Calculated properties

crystal & space group & method & result & lab value \\
\hline
Tl$_3$Tb$_2$DySe$_6$ & C2/m & r2SCAN+rVV10 shifted to the HSE06 gap & refractive index at long wavelengths 2.74; electronic permittivity 7.50; refractive index at 589 nm 3.00; birefringence at long wavelengths 0.089; birefringence at 589 nm 0.115; onset of direct absorption at 1 per μm 2.83 eV & - \\
Na$_3$TbDy$_2$O$_6$ & C2/m & r2SCAN shifted to the HSE06 gap & refractive index at long wavelengths 1.82; electronic permittivity 3.32; refractive index at 589 nm 1.85; birefringence at long wavelengths 0.096; birefringence at 589 nm 0.103; Abbe number 40 & - \\
SrPbSn2Br8 & P2/m & r2SCAN+rVV10 shifted to the HSE06 gap & refractive index at long wavelengths 2.14; electronic permittivity 4.57; refractive index at 589 nm 2.26; birefringence at long wavelengths 0.036; birefringence at 589 nm 0.049; Abbe number 11 & - \\
TlPb$_2$PuCl$_8$ & Pmmm & r2SCAN+rVV10 shifted to the HSE06 gap & refractive index at long wavelengths 1.91; electronic permittivity 3.65; refractive index at 589 nm 1.95; birefringence at long wavelengths 0.020; birefringence at 589 nm 0.022; Abbe number 37 & - \\
C$_{18}$H$_{26}$ & P$\bar{1}$ & r2SCAN+rVV10 shifted to the HSE06 gap & refractive index at long wavelengths 1.72; electronic permittivity 2.95; refractive index at 589 nm 1.75; birefringence at long wavelengths 0.239; birefringence at 589 nm 0.267; Abbe number 30 & - \\
MnSc2TiO6 & P21/c & r2SCAN+U shifted to the HSE06 gap & refractive index at long wavelengths 2.22; electronic permittivity 4.91; refractive index at 589 nm 2.32; birefringence at long wavelengths 0.114; birefringence at 589 nm 0.164; Abbe number 13 & - \\
SrAuScTe3 & P21/m & r2SCAN+rVV10 shifted to the HSE06 gap & refractive index at long wavelengths 3.19; electronic permittivity 10.2; refractive index at 589 nm 3.90; birefringence at long wavelengths 0.183; birefringence at 589 nm 0.278; onset of direct absorption at 1 per μm 0.88 eV & - \\
SnGeTe$_2$ & R3m & r2SCAN+rVV10 shifted to the HSE06 gap & refractive index at long wavelengths 4.38; electronic permittivity 19.2; refractive index at 589 nm 5.62; birefringence at long wavelengths 0.053; birefringence at 589 nm 0.873; onset of direct absorption at 1 per μm 1.33 eV & - \\
Rb$_6$CdF$_8$ & Fm$\bar{3}$m & r2SCAN shifted to the HSE06 gap & refractive index at long wavelengths 1.42; electronic permittivity 2.01; refractive index at 589 nm 1.42; Abbe number 85; onset of direct absorption at 1 per μm 7.10 eV; calculated onset above band gap 0.63 eV & - \\
Cu4PtO5 & P2/m & r2SCAN shifted to the HSE06 gap & refractive index at long wavelengths 2.76; electronic permittivity 7.62; refractive index at 589 nm 3.34; birefringence at long wavelengths 0.335; birefringence at 589 nm 0.793; onset of direct absorption at 1 per μm 2.16 eV & - \\
YBiF$_6$ & Fm$\bar{3}$m & r2SCAN shifted to the HSE06 gap + SOC & refractive index at long wavelengths 1.48; electronic permittivity 2.19; refractive index at 589 nm 1.50; Abbe number 38; onset of direct absorption at 1 per μm 5.67 eV; calculated onset above band gap 0.00 eV & - \\
C18H28Br2 & P-1 & r2SCAN+rVV10 shifted to the HSE06 gap & refractive index at long wavelengths 1.71; electronic permittivity 2.93; refractive index at 589 nm 1.74; birefringence at long wavelengths 0.229; birefringence at 589 nm 0.257; Abbe number 33 & - \\
Li$_3$GaP$_2$ & Ibam & r2SCAN shifted to the HSE06 gap & refractive index at long wavelengths 2.83; electronic permittivity 8.01; refractive index at 589 nm 3.17; birefringence at long wavelengths 0.297; birefringence at 589 nm 0.392; onset of direct absorption at 1 per μm 2.37 eV & - \\
TlPaSe3 & R-3 & r2SCAN+rVV10 shifted to the HSE06 gap & refractive index at long wavelengths 2.82; electronic permittivity 7.95; refractive index at 589 nm 3.44; birefringence at long wavelengths 0.175; birefringence at 589 nm 0.192; onset of direct absorption at 1 per μm 1.61 eV & - \\
C9H10N2 & P21 & r2SCAN+rVV10 shifted to the HSE06 gap & refractive index at long wavelengths 1.74; electronic permittivity 3.02; refractive index at 589 nm 1.77; birefringence at long wavelengths 0.127; birefringence at 589 nm 0.142; Abbe number 31 & - \\
BaMn$_6$O$_{12}$ & C2/m & r2SCAN+U shifted to the HSE06 gap & refractive index at long wavelengths 2.48; electronic permittivity 6.16; refractive index at 589 nm 3.01; birefringence at long wavelengths 0.187; birefringence at 589 nm 0.388; onset of direct absorption at 1 per μm 2.07 eV & - \\
Rb2WBr5Cl & Fmm2 & r2SCAN+U+rVV10 shifted to the HSE06 gap & refractive index at long wavelengths 2.02; electronic permittivity 4.10; refractive index at 589 nm 2.28; birefringence at long wavelengths 0.117; birefringence at 589 nm 0.443; onset of direct absorption at 1 per μm 1.88 eV & - \\
KTl$_2$ScCl$_6$ & R$\bar{3}$ & r2SCAN+rVV10 shifted to the HSE06 gap & refractive index at long wavelengths 1.85; electronic permittivity 3.42; refractive index at 589 nm 1.89; birefringence at long wavelengths 0.005; birefringence at 589 nm 0.005; Abbe number 26 & - \\
Cu$_2$TcBr$_6$ & R$\bar{3}$ & r2SCAN+rVV10 shifted to the HSE06 gap & refractive index at long wavelengths 2.62; electronic permittivity 6.86; refractive index at 589 nm 2.78; birefringence at long wavelengths 0.373; birefringence at 589 nm 0.968; onset of direct absorption at 1 per μm 1.71 eV & - \\
AuAsAt & P$\bar{1}$ & r2SCAN+rVV10 shifted to the HSE06 gap & refractive index at long wavelengths 3.52; electronic permittivity 12.4; refractive index at 589 nm 4.57; birefringence at long wavelengths 0.758; birefringence at 589 nm 3.356; onset of direct absorption at 1 per μm 1.21 eV & - \\
Cs$_2$La$_2$CeO$_6$ & C2/m & r2SCAN shifted to the HSE06 gap & refractive index at long wavelengths 1.83; electronic permittivity 3.34; refractive index at 589 nm 1.86; birefringence at long wavelengths 0.117; birefringence at 589 nm 0.128; Abbe number 33 & - \\
HgSb4S8 & C2/c & r2SCAN+rVV10 shifted to the HSE06 gap & refractive index at long wavelengths 3.21; electronic permittivity 10.3; refractive index at 589 nm 3.88; birefringence at long wavelengths 0.387; birefringence at 589 nm 0.690; onset of direct absorption at 1 per μm 2.09 eV & electronic permittivity 7 (livingstonite, 295 K) \\
NaLaHgF$_6$ & P3 & r2SCAN shifted to the HSE06 gap & refractive index at long wavelengths 1.62; electronic permittivity 2.63; refractive index at 589 nm 1.64; birefringence at long wavelengths 0.013; birefringence at 589 nm 0.014; Abbe number 56 & - \\
ZnHfTeO$_6$ & P$\bar{3}$1c & r2SCAN shifted to the HSE06 gap & refractive index at long wavelengths 1.98; electronic permittivity 3.92; refractive index at 589 nm 2.02; birefringence at long wavelengths 0.120; birefringence at 589 nm 0.126; Abbe number 37 & - \\
C6H5CuOS & P212121 & r2SCAN+rVV10 shifted to the HSE06 gap & refractive index at long wavelengths 2.00; electronic permittivity 4.02; refractive index at 589 nm 2.09; birefringence at long wavelengths 0.213; birefringence at 589 nm 0.241; onset of direct absorption at 1 per μm 2.98 eV & - \\
Na6PoO6 & R-3 & r2SCAN shifted to the HSE06 gap & refractive index at long wavelengths 1.78; electronic permittivity 3.15; refractive index at 589 nm 1.85; birefringence at long wavelengths 0.046; birefringence at 589 nm 0.055; Abbe number 12 & - \\
CsNaSi$_2$O$_5$ & Pna2$_1$ & r2SCAN shifted to the HSE06 gap & refractive index at long wavelengths 1.57; electronic permittivity 2.45; refractive index at 589 nm 1.58; birefringence at long wavelengths 0.004; birefringence at 589 nm 0.004; Abbe number 68 & - \\
KBeH$_3$ & P2$_1$/c & r2SCAN shifted to the HSE06 gap & refractive index at long wavelengths 1.58; electronic permittivity 2.50; refractive index at 589 nm 1.61; birefringence at long wavelengths 0.018; birefringence at 589 nm 0.021; Abbe number 34 & - \\
Np2Br3Cl3 & P-6 & r2SCAN+rVV10 shifted to the HSE06 gap & refractive index at long wavelengths 1.99; electronic permittivity 3.94; refractive index at 589 nm 2.03; birefringence at long wavelengths 0.044; birefringence at 589 nm 0.049; Abbe number 32 & - \\
NaPb$_2$BiSe$_4$ & P2/m & r2SCAN+rVV10 shifted to the HSE06 gap & refractive index at long wavelengths 4.13; electronic permittivity 17.0; refractive index at 589 nm 5.48; birefringence at long wavelengths 0.227; birefringence at 589 nm 1.343; onset of direct absorption at 1 per μm 0.96 eV & - \\
disodium manganese diphosphate & P1 & r2SCAN+U shifted to the HSE06 gap & refractive index at long wavelengths 1.58; electronic permittivity 2.48; refractive index at 589 nm 1.59; birefringence at long wavelengths 0.011; birefringence at 589 nm 0.012; Abbe number 68 & - \\
C$_{12}$H$_{34}$Cl$_6$O$_{14}$Tb$_2$ & P$\bar{1}$ & r2SCAN+rVV10 shifted to the HSE06 gap & refractive index at long wavelengths 1.64; electronic permittivity 2.68; refractive index at 589 nm 1.65; birefringence at long wavelengths 0.046; birefringence at 589 nm 0.047; Abbe number 61 & - \\